Computed values

NiTiAsO6 (space group No. 163); r²SCAN+U; magnetic moment per atom: 0.00 μB/atom
BaFe4O7 (space group P63/m); vdW-DF (remark: not the ground state); magnetic moment per atom: 1.38 μB/atom
KLiLa5MoTc4O18 (space group No. 4); HSE06; magnetic moment per atom: 0.00 μB/atom
TiW7 (space group P4/mmm); r2SCAN; magnetic moment per atom: 0.00 μB/atom